According to PBE+D3(BJ), a sheet of Janus SnSSe (space group P3m1) (1 layer) has an energy of cleavage of 0.3 J/m^2. According to r2SCAN+U+rVV10, TiMoBr2Cl4 (space group C2/m) has a volume per atom of 26 A^3/atom. At the LDA level, an ultrathin sheet of ordered W0.5Mo0.5O3 (space group Amm2) (thickness 1 layer) shows an energy of cleavage of 0.4 J/m^2. According to HSE06, CsRbLiI3 (space group Cmcm) has a calculated smallest direct band-gap energy E_g,dir of 4.78 eV.